Computed values

Calculations on LiZn4P3 (R-3m) (temperature: 300) with PET-OMAD, anharmonic (SCPH) (on a structure that the potential relaxed and DFT didn't) yield a lowest static frequency in the superlattice at 300 K by SCPH in a learned potential of -36 cm⁻¹, a static frequency of the softest mode that doubles the cell at 300 K by SCPH in a learned potential of -24 cm⁻¹, a static frequency of the lowest optical mode at Γ, if it's polar, at 300 K by SCPH in a learned potential of -36 cm⁻¹, an anharmonicity σ at 300 K by SCPH in a learned potential of 0.40 and a temperature from which it is stable by SCPH in a learned potential of 930 K.

Calculations on CdGa2O4 (Fd-3m) (temperature: 300) with PET-OMAD, anharmonic (SCPH), on a structure that the potential relaxed and DFT didn't yield a lowest static frequency in the superlattice at 300 K by SCPH in a learned potential of 63 cm⁻¹, a static frequency of the softest mode that doubles the cell at 300 K by SCPH in a learned potential of 63 cm⁻¹, an anharmonicity σ at 300 K by SCPH in a learned potential of 0.26, a vibrational free energy at 300 K by SCPH in a learned potential of 33.9 meV per atom and a temperature from which it is stable by SCPH in a learned potential of 0.0 K.

Calculations on PbBr2 (P-62m) (temperature: 300) with PET-OMAD, anharmonic (SCPH) (on a structure that the potential relaxed and DFT didn't) yield a lowest static frequency in the superlattice at 300 K by SCPH in a learned potential of -21 cm⁻¹, a static frequency of the softest mode that doubles the cell at 300 K by SCPH in a learned potential of -21 cm⁻¹, a static frequency of the lowest optical mode at Γ, if it's polar, at 300 K by SCPH in a learned potential of -8 cm⁻¹ and an anharmonicity σ at 300 K by SCPH in a learned potential of 0.65.

Calculations on CsCuS$_{2}$ (No. 63) (temperature: 300) with PET-MAD, anharmonic (SCPH), on a structure that the potential relaxed and DFT didn't yield a lowest static frequency in the superlattice at 300 K by SCPH in a learned potential of -20 cm⁻¹, a static frequency of the softest mode that doubles the cell at 300 K by SCPH in a learned potential of -20 cm⁻¹, an anharmonicity σ, with zero-point motion, at 300 K by SCPH in a learned potential of 0.29 and an anharmonicity σ, without zero-point motion, at 300 K by SCPH in a learned potential of 0.30.

Calculations on MgZn2-type ScTc$_{2}$ (temperature: 300) with PET-OMAD, anharmonic (SCPH), on a structure that the potential relaxed and DFT didn't yield a lowest static frequency in the superlattice at 300 K by SCPH in a learned potential of 48 cm⁻¹, a static frequency of the softest mode that doubles the cell at 300 K by SCPH in a learned potential of 48 cm⁻¹, an anharmonicity σ at 300 K by SCPH in a learned potential of 0.12, a vibrational free energy at 300 K by SCPH in a learned potential of -13.7 meV per atom and a temperature from which it is stable by SCPH in a learned potential of 0.0 K.

With PET-OMat, anharmonic (SCPH), on a structure that the potential relaxed and DFT didn't, we obtain for Ba$_{4}$Cu$_{3}$Si$_{20}$ (No. 223) (temperature: 300) a lowest static frequency in the superlattice at 300 K by SCPH in a learned potential of 46 cm⁻¹, a static frequency of the softest mode that doubles the cell at 300 K by SCPH in a learned potential of 46 cm⁻¹, an anharmonicity σ, with zero-point motion, at 300 K by SCPH in a learned potential of 0.23, a vibrational free energy at 300 K by SCPH in a learned potential of 0.0 meV per atom and an anharmonicity σ, without zero-point motion, at 300 K by SCPH in a learned potential of 0.22.

Calculations on NaInSnO$_{4}$ (No. 74) (temperature: 300) with PET-MAD, anharmonic (SCPH), on a structure that the potential relaxed and DFT didn't yield a lowest static frequency in the superlattice at 300 K by SCPH in a learned potential of 55 cm⁻¹, a static frequency of the softest mode that doubles the cell at 300 K by SCPH in a learned potential of 55 cm⁻¹, a static frequency of the lowest optical mode at Γ, if it's polar, at 300 K by SCPH in a learned potential of 84 cm⁻¹, an anharmonicity σ at 300 K by SCPH in a learned potential of 0.22, a vibrational free energy at 300 K by SCPH in a learned potential of 35.9 meV per atom and a temperature from which it is stable by SCPH in a learned potential of 0.0 K.

Calculations on Al$_{2}$SnSb$_{2}$ (No. 62) (temperature: 300) with PET-MAD, anharmonic (SCPH), on a structure that the potential relaxed and DFT didn't yield a lowest static frequency in the superlattice at 300 K by SCPH in a learned potential of 14 cm⁻¹, a static frequency of the softest mode that doubles the cell at 300 K by SCPH in a learned potential of 14 cm⁻¹, an anharmonicity σ, with zero-point motion, at 300 K by SCPH in a learned potential of 0.19, a vibrational free energy at 300 K by SCPH in a learned potential of -25.4 meV per atom and a temperature from which it is stable by SCPH in a learned potential of 0.0 K.

With PET-OMAD, anharmonic (SCPH) (on a structure that the potential relaxed and DFT didn't), we obtain for LiBaI$_{3}$ (No. 63) (temperature: 300) a lowest static frequency in the superlattice at 300 K by SCPH in a learned potential of 17 cm⁻¹, a static frequency of the softest mode that doubles the cell at 300 K by SCPH in a learned potential of 20 cm⁻¹, a vibrational free energy at 300 K by SCPH in a learned potential of -77.9 meV per atom and a temperature from which it is stable by SCPH in a learned potential of 0.0 K.

Calculations on Na$_{3}$As (No. 194) (temperature: 300) with PET-OMAD, anharmonic (SCPH) (on a structure that the potential relaxed and DFT didn't) yield a lowest static frequency in the superlattice at 300 K by SCPH in a learned potential of -24 cm⁻¹, a static frequency of the softest mode that doubles the cell at 300 K by SCPH in a learned potential of 36 cm⁻¹ and an anharmonicity σ at 300 K by SCPH in a learned potential of 0.34.

With PET-OMAD, anharmonic (SCPH), on a structure that the potential relaxed and DFT didn't, we obtain for B$_{2}$SO$_{6}$ (No. 72) (temperature: 300) a lowest static frequency in the superlattice at 300 K by SCPH in a learned potential of 52 cm⁻¹, a static frequency of the softest mode that doubles the cell at 300 K by SCPH in a learned potential of 82 cm⁻¹, an anharmonicity σ at 300 K by SCPH in a learned potential of 0.23, a vibrational free energy at 300 K by SCPH in a learned potential of 100.7 meV per atom and a temperature from which it is stable by SCPH in a learned potential of 0.0 K.

Calculations on CaHf(BO3)2 (R-3) (temperature: 300) with PET-OMAD, anharmonic (SCPH) (on a structure that the potential relaxed and DFT didn't) yield a lowest static frequency in the superlattice at 300 K by SCPH in a learned potential of 60 cm⁻¹, a static frequency of the softest mode that doubles the cell at 300 K by SCPH in a learned potential of 60 cm⁻¹, a static frequency of the lowest optical mode at Γ, if it's polar, at 300 K by SCPH in a learned potential of 149 cm⁻¹, an anharmonicity σ at 300 K by SCPH in a learned potential of 0.23, a vibrational free energy at 300 K by SCPH in a learned potential of 69.7 meV per atom and a temperature from which it is stable by SCPH in a learned potential of 0.0 K.

With PET-OMat, anharmonic (SCPH) (on a structure that the potential relaxed and DFT didn't), we obtain for Na$_{2}$NiF$_{6}$ (No. 148) (temperature: 300) a lowest static frequency in the superlattice at 300 K by SCPH in a learned potential of -31 cm⁻¹, a static frequency of the softest mode that doubles the cell at 300 K by SCPH in a learned potential of -31 cm⁻¹ and an anharmonicity σ at 300 K by SCPH in a learned potential of 0.32.

With PET-MAD, anharmonic (SCPH), on a structure that the potential relaxed and DFT didn't, we obtain for CsTi$_{2}$O$_{3}$F$_{3}$ (No. 160) (temperature: 300) a lowest static frequency in the superlattice at 300 K by SCPH in a learned potential of 39 cm⁻¹, a static frequency of the softest mode that doubles the cell at 300 K by SCPH in a learned potential of 39 cm⁻¹, a static frequency of the lowest optical mode at Γ, if it's polar, at 300 K by SCPH in a learned potential of 56 cm⁻¹, an anharmonicity σ at 300 K by SCPH in a learned potential of 0.25, a vibrational free energy at 300 K by SCPH in a learned potential of 20.5 meV per atom and a temperature from which it is stable by SCPH in a learned potential of 0.0 K.

With PET-OMAD, anharmonic (SCPH) (on a structure that the potential relaxed and DFT didn't), we obtain for K$_{3}$BiF$_{6}$ (No. 146) (temperature: 300) a lowest static frequency in the superlattice at 300 K by SCPH in a learned potential of 25 cm⁻¹, a static frequency of the softest mode that doubles the cell at 300 K by SCPH in a learned potential of 33 cm⁻¹, a static frequency of the lowest optical mode at Γ, if it's polar, at 300 K by SCPH in a learned potential of 79 cm⁻¹, an anharmonicity σ at 300 K by SCPH in a learned potential of 0.37, a vibrational free energy at 300 K by SCPH in a learned potential of -26.9 meV per atom and a temperature from which it is stable by SCPH in a learned potential of 0.0 K.

Calculations on MgSn$_{4}$Te$_{5}$ (No. 87) (temperature: 300) with PET-OMAD, anharmonic (SCPH) (on a structure that the potential relaxed and DFT didn't) yield a lowest static frequency in the superlattice at 300 K by SCPH in a learned potential of 21 cm⁻¹, a static frequency of the softest mode that doubles the cell at 300 K by SCPH in a learned potential of 27 cm⁻¹, an anharmonicity σ at 300 K by SCPH in a learned potential of 0.33, a vibrational free energy at 300 K by SCPH in a learned potential of -71.9 meV per atom and a temperature from which it is stable by SCPH in a learned potential of 0.0 K.